Computed values

monoclinic Sr-Sn compound Sr5Sn4 (No. 12) / r2SCAN / electrons per atom (filled shells, Sn 5s) 1.6 / band centre from the Fermi level (filled shells, Sn 5s) -7.25 eV / electrons per atom (filled shells, Sn 5p) 3.8 / band centre from the Fermi level (filled shells, Sn 5p) -1.90 eV
film of P63/mmc MoSe2(0001) on R-3m TlBiS2(01-12) / r2SCAN+rVV10 with HSE06 band edges / valence offset (film less substrate) -0.0637 eV / conduction offset (film less substrate) 0.941 eV